Calculated properties

[DFT (r2SCAN)] YGa4 in P2_1/m: hull distance = 2 meV/atom, cohesive energy of the solid = 3.57 eV atom⁻¹, D(EF) = 0.23 per eV per atom, bare linear specific-heat coefficient γb = 2.75 mJ/(mol K²), mass per unit volume = 6.23 g/cm³
[r2SCAN+rVV10] K6CoSe4 in P63mc: entropy of lattice vibrations at 50 K = 68 J/(mol K), entropy of lattice vibrations at 100 K = 187 J/(mol K), entropy of lattice vibrations at 200 K = 353 J/(mol K), entropy of lattice vibrations at 298 K = 458 J/(mol K), entropy of lattice vibrations at 600 K = 647 J/(mol K), entropy of lattice vibrations at 1000 K = 786 J/(mol K)
[PBEsol+DMFT] VCo5Al2 in R-3m: Sommerfeld parameter γ = 129.84 mJ/(mol K²)
[DFT (PBEsol)] cubic BaNbO3: average linear thermal expansion coefficient at 300 K = 6.715 ×10⁻⁶ K⁻¹, Grüneisen γ(300 K) = 1.502, isobaric heat capacity at 300 K = 103.05 J/(mol K), entropy at 298.15 K = 110.25 J/(mol K)
[PBEsol+DMFT] MnCrSi2 in P2_1: Sommerfeld parameter γ = 23.336 mJ/(mol K²)
[DFT (PBEsol)] indium tantalate (InTaO4) in Cmmm: average linear thermal expansion coefficient at 300 K = 5.460 ×10⁻⁶ K⁻¹, Grüneisen γ(300 K) = 1.133, isobaric heat capacity at 300 K = 115.92 J/(mol K), entropy at 298.15 K = 125.82 J/(mol K)
[DFT (r2SCAN)] V5NiRu6 in Immm: hull distance = 30 meV/atom, cohesive energy of the solid = 5.75 eV atom⁻¹, D(EF) = 0.81 per eV per atom, bare linear specific-heat coefficient γb = 22.8 mJ/(mol K²), mass per unit volume = 9.67 g/cm³
[DFT (r2SCAN)] W5RhIr6 in Immm: hull distance = 49 meV/atom, cohesive energy of the solid = 7.61 eV atom⁻¹, D(EF) = 0.50 per eV per atom, bare linear specific-heat coefficient γb = 14.3 mJ/(mol K²), mass per unit volume = 20.44 g/cm³, ΔEf with SOC = -0.265 eV atom⁻¹
[DFT (r2SCAN)] Sc6Fe2Al in Immm: hull distance = 54 meV/atom, cohesive energy of the solid = 4.25 eV atom⁻¹, D(EF) = 0.77 per eV per atom, bare linear specific-heat coefficient γb = 16.29 mJ/(mol K²), mass per unit volume = 3.70 g/cm³
[DFT (r2SCAN)] YTi2Nb in P4/mmm: hull distance = 118 meV/atom, cohesive energy of the solid = 4.86 eV atom⁻¹, D(EF) = 1.18 per eV per atom, bare linear specific-heat coefficient γb = 11.12 mJ/(mol K²), mass per unit volume = 5.45 g/cm³
[DFT (r2SCAN)] Sc5Sb3N in P6_3/mcm: hull distance = 65 meV/atom, cohesive energy of the solid = 4.84 eV atom⁻¹, D(EF) = 0.65 per eV per atom, bare linear specific-heat coefficient γb = 13.86 mJ/(mol K²), mass per unit volume = 5.58 g/cm³, ΔEf with SOC = -1.224 eV atom⁻¹
[PBEsol+DMFT] CoPd in P21/m: Sommerfeld parameter γ = 79.56 mJ/(mol K²)
[self-consistent phonons (a learned potential corrected by r2SCAN+rVV10, on DFT's structure as the potential relaxed it when warm)] Ho3Rh2In4 in P-6, temperature: 300: S_vib (300 K, SCPH, r2SCAN-corrected MLIP) = 381.6 J/(mol K), lowest temperature of dynamical stability from SCPH with an r2SCAN-corrected MLIP = 0.0 K, lattice anharmonicity σ at 300 K (SCPH with an r²SCAN-corrected force field, zero-point effects omitted) = 0.21
[PBEsol+DMFT] Ni5Cu3 in R-3m: Sommerfeld parameter γ = 61.880 mJ/(mol K²)
[DFT (r2SCAN)] La3Mg5 in Im-3m: hull distance = 94 meV/atom, cohesive energy of the solid = 2.59 eV atom⁻¹, D(EF) = 0.83 per eV per atom, bare linear specific-heat coefficient γb = 15.68 mJ/(mol K²), mass per unit volume = 3.72 g/cm³
[DFT (r2SCAN)] CoZn2Al6 in P-62m: hull distance = 75 meV/atom, cohesive energy of the solid = 3.34 eV atom⁻¹, D(EF) = 0.32 per eV per atom, bare linear specific-heat coefficient γb = 6.84 mJ/(mol K²), mass per unit volume = 4.41 g/cm³